Computed values

| Compound | Space group | Functional | Result |
|---|---|---|---|
| tetragonal SrBi2Cu2O4Se2 | I4/mmm | r2SCAN+rVV10 | mean Bader basin volume (Sr) 15.7 Å³; mean Bader basin volume (Bi) 21.6 Å³; mean Bader basin volume (Cu) 13.0 Å³; mean Bader basin volume (O) 14.4 Å³; mean Bader basin volume (Se) 27.3 Å³ |
| monoclinic KSn3Br7 | C2/m | r2SCAN+rVV10 | mean Bader basin volume (K) 24.5 Å³; mean Bader basin volume (Sn) 23.4 Å³; mean Bader basin volume (Br) 36.8 Å³ |
| V9O22 | P1 | r2SCAN+U | mean Bader basin volume (V) 6.9 Å³; mean Bader basin volume (O) 13.4 Å³ |
| tetragonal ScNi4P3 | P4/mmm | DFT-r2SCAN | mean Bader basin volume (Sc) 10.4 Å³; mean Bader basin volume (Ni) 11.0 Å³; mean Bader basin volume (P) 15.0 Å³ |